Q: What does r²SCAN give for B2 Ba2 Cl1 O6 Y1 (#11)?
A: The energy above hull is 0.0 meV/atom, the cohesive energy is 6.44 eV/atom and the density is 4.47 g/cm³.

Q: What does r2SCAN with HSE06 band edges give for a F vacancy in Ruddlesden-Popper K3Zn2F7 (Wyckoff position 2b at (0, 0, 0.5), most favourable chemical potential limit for the defect)?
A: The formation energy with Fermi level at valence band top (charge +1) is -3.26 eV, the formation energy with Fermi level at valence band top (charge 0) is 1.92 eV and the formation energy with Fermi level at valence band top (charge -1) is 6.50 eV.

Q: What does HSE06 give for stannite Cu2HgSiTe4?
A: The volume is 28.2 Å³ per atom.

Q: What does HSE06+D3(BJ) give for hexagonal W2N3 (pressure: 1.5 GPa)?
A: The density of states within about 0.2 eV of the Fermi level is 0.269 states/eV per atom.

Q: What does HSE06 give for Mn7 O12 Pr1 (#148) (remark: 4f levels left out)?
A: The theoretical gap of one spin is 4.92 eV.

Q: What does rev-vdW-DF2 give for Pb4 S3 Se1 (#25) (remark: doubtful)?
A: The electron effective mass is 0.15 electron masses.

Q: What does r²SCAN give for a F-on-O substitution next to a Mg-on-Si substitution in alpha-quartz SiO2 (#154) (remark: the host may rearrange around F_O–Mg_Si(+2); the host may rearrange around F_O–Mg_Si(+1))?
A: The transition level above valence band (+2/+1) is -0.50 eV.

Task: estimate the r2SCAN+U+rVV10 result for Cl8 Cs3 Mn2 Tl1 (#164).
Answer: electron effective mass 3.80 electron masses

Task: estimate the r²SCAN result for Al1 Hf3 Sc2 (#65).
Answer: plasma frequency 3.05 eV, rms Fermi velocity 2.71 ×10⁵ m/s, resistivity times mean free path 15.6 ×10⁻¹⁶ Ω m², lowest plasma frequency 2.84 eV, highest plasma frequency 3.20 eV and resistivity times mean free path along best axis 13.9 ×10⁻¹⁶ Ω m²

Q: What does HSE06 give for Au2CuSnTe4 (I-42m)?
A: The theoretical band gap is 0.00 eV.

Q: What does r2SCAN+rVV10 give for Bi3SbTe2 (C2/c)?
A: The states at Fermi level with spin-orbit coupling is 0.55 per eV per atom.

Task: estimate the HSE06 + SOC result for Bi2 O2 S1 (#164).
Answer: undoped conductivity over relaxation time (a, 900 K) 0.00013 ×10¹⁸ per Ω m s and undoped conductivity over relaxation time (c, 900 K) 0.00012 ×10¹⁸ per Ω m s

Task: estimate the r²SCAN result for Ca2Ga2Al (C2/m).
Answer: shear modulus 34.2 GPa, Young's modulus 83.6 GPa, Poisson ratio 0.22, density 3.51 g/cm³, hydrostatic bulk modulus 50.1 GPa and universal anisotropy index 0.37

Task: estimate the r²SCAN result for O21 S6 Y2 (#2).
Answer: nearest neighbours (S–O) 1.42 Å and nearest neighbours (Y–O) 2.30 Å

Task: estimate the r2SCAN+U result for Cd2 Ni1 O6 Te1 (#14).
Answer: electron mass (at 15° from a) 0.26 m_e and electron mass (across that direction) 0.25 m_e

Task: estimate the rVV10 result for a sheet of Na2TcI6 (R-3) (3 layers).
Answer: cleavage energy 0.32 J/m²

Task: estimate the HISS result for In2Ga4PAs5 (P3m1).
Answer: theoretical smallest direct gap 1.238 eV

Q: What does HSE06 give for C1 Sn1 Y1 Zr1 (#187)?
A: The volume is 19.8 Å³ per atom.

Q: What does r2SCAN + SOC give for holes in WSeS (P-3m1) (remark: The undoped crystal's own electrons and holes change the coefficient by 10 μV/K or more up to 10¹⁸ per cm³ at 600 K and up to 10¹⁹ at 900 K, and the second set's often at heavier doping and lower temperature too. Those values hang on the gap, and on giving electrons and holes the same relaxation time. r2SCAN usually makes a gap too narrow. HSE06 gives these bands a gap of 0.96 eV)?
A: The Seebeck coefficient at 300 K (doping 1e+18 per cm³) is 489 μV/K, the Seebeck coefficient at 300 K (doping 1e+19 per cm³) is 292 μV/K, the Seebeck coefficient at 300 K (doping 1e+20 per cm³) is 115 μV/K and the Seebeck coefficient at 300 K (doping 1e+21 per cm³) is 26 μV/K.

Task: estimate the r²SCAN result for La1 Y11 (#191).
Answer: nearest neighbours (Y–Y) 3.32 Å and nearest neighbours (La–La) 3.57 Å

Task: estimate the r²SCAN result for Co1 Ga1 Mn2(001) surface (#44).
Answer: surface energy 1.84 J/m²

Task: estimate the r²SCAN result for HoIr3B2 (P6/mmm).
Answer: electrons per atom (filled shells, Ho 5d) 2.1, band centre from the Fermi level (filled shells, Ho 5d) -3.35 eV, electrons per atom (filled shells, Ir 5d) 7.8, band centre from the Fermi level (filled shells, Ir 5d) -3.77 eV, electrons per atom (filled shells, B 2p) 2.5 and band centre from the Fermi level (filled shells, B 2p) -5.14 eV

Task: estimate the PBE0 result for Al on Mg's site next to Sc on Mg's site in MgO (Fm-3m).
Answer: transition level above valence band (+2/+1) 6.15 eV

As measured, Mn1 O2 (phase not stated) has a cohesive energy of 1299.1 kJ/mol (enthalpy of atomisation at 298 K). As measured, Mn1 O2 (β, P42/mnm) has a density of 5.03 g/cm³.
Task: estimate the r²SCAN result for Mn1 O2 (#227).
Answer: density 4.49 g/cm³, energy above competing phases 84 meV/atom and cohesive energy 4.89 eV/atom

Q: What does r²SCAN give for Ba2 Si3 (#63)?
A: The states at the Fermi level is 0.39 per eV per atom.

Q: What does r2SCAN with HSE06's shift give for glassy Ta18.5Ti11.8O69.7 (remark: a learned potential made the glass)?
A: The theoretical Tauc gap is 4.297 eV and the refractive index at 633 nm is 2.204.

Q: What does HSE06 give for Cs2 Ga1 Na1 P2 (#72)?
A: The theoretical band gap is 2.16 eV.

Q: What does PBEsol + SOC give for half-Heusler LiInSn (F-43m)?
A: The plasma energy is 2.0 eV, the root mean square Fermi speed is 0.76 ×10⁶ m/s, the coupling weighted logarithmic mean phonon energy is 9.1 meV, the coupling weighted root mean square phonon energy is 16 meV, the lambda times mean square phonon energy is 19 meV² and the phonon energy below which half of lambda lies is 11 meV.

Task: estimate the r2SCAN with HSE06 band edges result for the N self-interstitial in beta-Ca3Al2N4.
Answer: transition level above valence band (0/-1) 1.76 eV and transition level below conduction band (0/-1) 1.99 eV

Q: What does r2SCAN+rVV10 give for HfTa2Te6 (C2/m)?
A: The site moments (Ta) is 0.19 μB.

Task: estimate the r²SCAN result for Zr3Zn2Al4 (C2/m).
Answer: formation energy -0.52 eV per atom

Q: What does PBEsol give for Al3 Si2 Y3 Zn1 (#189) (remark: without LO-TO splitting)?
A: The highest zone-center phonon is 294 cm⁻¹.